First-principles data

| crystal | symmetry | functional | vibrational entropy (50 K) [J/(mol K)] | vibrational entropy (100 K) [J/(mol K)] | vibrational entropy (200 K) [J/(mol K)] | vibrational entropy (298 K) [J/(mol K)] | vibrational entropy (600 K) [J/(mol K)] | vibrational entropy (1000 K) [J/(mol K)] | experimental value |
|---|---|---|---|---|---|---|---|---|---|
| BaTeS3 | Pnma, no. 62 | r²SCAN+rVV10 | 31.0 | 77.0 | 144.0 | 189.0 | 273.5 | 336.5 | - |
| jervisite (NaScSi2O6) | - | r2SCAN | 6 | 31 | 95 | 154 | 291 | 408 | - |
| K2Sc2NpS6 | C2/m, no. 12 | r²SCAN+rVV10 | 31 | 102 | 238 | 334 | 518 | 656 | - |
| AgCrSnSe2S2 | Imm2 | r2SCAN | 28.7 | 81.2 | 171.5 | 233.8 | 351.4 | 439.6 | - |
| BaF3 | Pmmn, no. 59 | r2SCAN | 17.2 | 48.4 | 99.6 | 135.2 | 202.0 | 252.4 | - |
| Nd3Sb5O12 | I-43m | r2SCAN | 48 | 150 | 340 | 490 | 800 | 1046 | - |
| Ni6O7 | P-1, no. 2 | r²SCAN+U | 6 | 40 | 138 | 229 | 426 | 585 | - |
| Ca5ZnO6 | C2/m | r2SCAN | 17 | 62 | 174 | 266 | 457 | 605 | - |
| PbZrO3 | Cm, no. 8 | r2SCAN | 21.0 | 49.5 | 100.0 | 139.0 | 217.5 | 279.0 | - |
| AuTiF6 | P-1, no. 2 | r²SCAN+U+rVV10 | 29.6 | 76.0 | 156.8 | 219.2 | 344.8 | 444.0 | - |
| AgCuZnF6 | P-31c, no. 163 | r2SCAN | 24.3 | 74.7 | 170.1 | 243.9 | 389.7 | 501.3 | - |
| LaGaOS2 | Pbcm, no. 57 | r2SCAN | 12.5 | 42.0 | 96.0 | 136.5 | 217.0 | 279.0 | - |
| BaPb2IF5 | P4/nmm | r2SCAN | 58.5 | 138.6 | 259.2 | 341.1 | 492.3 | 605.7 | - |
| Cs2CuMnCl6 | P4/nmm, no. 129 | r²SCAN+U+rVV10 | 61 | 162 | 307 | 400 | 571 | 697 | - |
| Y2CrSbO7 | Imma, no. 74 | r²SCAN+U | 10 | 43 | 124 | 198 | 362 | 495 | - |
| Ni2GaO4 | Fd-3m, no. 227 | r²SCAN+U | 4.2 | 23.8 | 78.4 | 127.4 | 233.8 | 319.2 | - |
| Pb2O3 | Cmcm | r²SCAN+rVV10 | 23.5 | 53.5 | 106.0 | 146.0 | 226.0 | 288.0 | Pb2O3 (P21/c): standard entropy = 151.9 J/(mol K) (298 K) |
| TaMnFeSn | F-43m, no. 216 | r2SCAN | 10.0 | 40.4 | 93.6 | 130.0 | 197.6 | 248.0 | - |
| K3DySi2O7 | P6_3/mcm, no. 193 | r2SCAN | 25 | 90 | 205 | 294 | 484 | 638 | - |
| La2Cu2O2TeS | P4mm, no. 99 | r2SCAN | 40.0 | 105.6 | 206.4 | 276.0 | 408.8 | 509.6 | - |
| MgV4O10 | P-1, no. 2 | r²SCAN+U | 10 | 48 | 152 | 246 | 462 | 640 | - |
| FeU2S5 | C2/c, no. 15 | r2SCAN | 28.8 | 86.4 | 187.2 | 258.4 | 392.0 | 492.8 | - |
| BaNi2Sn2O7 | I4/mmm, no. 139 | r²SCAN+U | 13 | 60 | 163 | 251 | 436 | 583 | - |
| KTlO | C2/m, no. 12 | r²SCAN+rVV10 | 18.3 | 44.7 | 84.0 | 111.0 | 161.1 | 198.9 | - |
| Sr4Al6O12Se | I-43m | r2SCAN | 51 | 150 | 331 | 481 | 810 | 1083 | - |
| Ag2Mg2TeO6 | C2/m, no. 12 | r2SCAN | 25 | 67 | 152 | 227 | 390 | 524 | - |
| CuPtWO6 | Pc, no. 7 | r2SCAN | 9.9 | 38.7 | 106.2 | 165.6 | 297.9 | 405.9 | - |
| Sr2MgP2 | Cmc21 | r²SCAN+rVV10 | 15.0 | 50.5 | 113.5 | 158.0 | 241.5 | 304.5 | - |
| pyrochlore Tm2Ti2O7 | - | r2SCAN | 32 | 78 | 168 | 245 | 411 | 546 | - |
| K2PdAs2 | Cmcm | r²SCAN+rVV10 | 34.5 | 87.0 | 161.0 | 208.0 | 293.5 | 357.0 | - |
| PdTe2O5 | C2/c | r²SCAN+rVV10 | 19.2 | 57.6 | 128.8 | 186.4 | 308.0 | 405.6 | - |
| MgSb2Se4 | C2/m, no. 12 | r²SCAN+rVV10 | 44.8 | 113.4 | 214.2 | 280.0 | 399.0 | 487.9 | - |